DFT results

[G0W0 from r2SCAN, before the exciton] boron nitride (F-43m): calculated G0W0 band gap without excitonic effects = 6.60 eV